First-principles data

| Formula | Space group | Theory | Remark | Result |
|---|---|---|---|---|
| La3 O1 Zn1 | Pm-3m, cubic | HSE12s | - | cell volume V 128.2 Å³; number of atoms in the cell 5 |
| Nb3Al | P4/mmm | PET-OMat-S (machine-learned potential) | - | cell volume V 70.97 Å³; number of formula units Z 1; volume per atom 17.74 Å³ |
| Ba4 H6 Lu3 Na1 O6 | P2_1/c, monoclinic | r2SCAN meta-GGA | - | cell volume V (Z = 2) 649.6 Å³ |
| Mo8 Ti1 | I4/mmm, tetragonal | r2SCAN meta-GGA | - | cell volume V (18 atoms) 281.3 Å³; volume per atom 15.63 Å³ |
| Ir1 Rh1 Ti4 | P4/mmm, tetragonal | r2SCAN meta-GGA | - | cell volume V (6 atoms) 91.34 Å³ |
| S1 Se1 | P1, triclinic | PET-MAD-S 1.6+D3(BJ) (machine-learned potential) | doubtful: it relaxed to a cell whose proportions differ from the given one's by over 8% | cell volume V 160.5 Å³; number of atoms in the cell 6 |
| FeAu3 | I4/mmm | SevenNet-l3i5 (machine-learned potential) | - | cell volume V (8 atoms) 132.2 Å³ |
| B4 Ce1 | P4/mbm, tetragonal | DFT (PBE) | - | cell volume V (20 atoms) 209.8 Å³ |
| rutile MoO2 | P42/mnm | WC | - | cell volume V 65.28 Å³; number of formula units Z 2 |
| Ga1 Nb2 | I4/mmm, tetragonal | HSE06 hybrid DFT | - | cell volume V 102.2 Å³; number of formula units Z 2; volume per atom 17.04 Å³ |
| Cu1 La2 Zn16 | R3m, rhombohedral | r2SCAN meta-GGA | - | cell volume V (hexagonal axes, 57 atoms) 920.5 Å³ |
| PtPaSe | P4/nmm | r2SCAN+rVV10 | - | cell volume V (Z = 2) 128.6 Å³ |
| C1 Sc3 Si1 | Pm-3m, cubic | r2SCAN meta-GGA | - | cell volume V (Z = 1) 86.41 Å³; volume per atom 17.28 Å³ |
| fcc Ir | Fm-3m | RPBE | - | cell volume V (4 atoms) 58.85 Å³; volume per atom 14.71 Å³ |
| B6 P1 | R-3m, rhombohedral | DFT (PBE) | - | cell volume V (hexagonal axes) 368.2 Å³; number of atoms in the cell 42; volume per atom 8.767 Å³ |
| ordered AlAs0.5Sb0.5 | R-3m, rhombohedral | r2SCAN meta-GGA | - | cell volume V (hexagonal axes, 12 atoms) 249.2 Å³ |
| Cd2SnO4 | C2/m | DFT-LDA | - | cell volume V 181.9 Å³; number of formula units Z 2 |
| Ga2 Mg1 Se3 Te1 | C2, monoclinic | DFT-LDA | - | cell volume V 729.9 Å³; number of atoms in the cell 28 |
| Mg5STe4 | I-4m2 | PET-MAD-S 1.6+D3(BJ) (machine-learned potential) | - | cell volume V 612.2 Å³; number of formula units Z 2; volume per atom 30.61 Å³ |
| Ag6 Ca1 Sn2 | P4/mmm, tetragonal | HSE06 hybrid DFT | - | cell volume V (Z = 1) 196.3 Å³ |
| I8 K3 Na3 Sr1 | R-3m, rhombohedral | r2SCAN+rVV10 | - | cell volume V (hexagonal axes, 45 atoms) 1800 Å³ |
| Cs3 Er1 Pr2 Te6 | C2/m, monoclinic | r2SCAN+rVV10 | - | cell volume V 972.2 Å³; number of atoms in the cell 24 |
| ordered Ga0.2Al0.8As | Imm2, orthorhombic | DFT-LDA | - | cell volume V 450.1 Å³; number of atoms in the cell 20; volume per atom 22.50 Å³ |
| β-Nb2N | P-31m | DFT-LDA | - | cell volume V (9 atoms) 117.4 Å³; volume per atom 13.04 Å³ |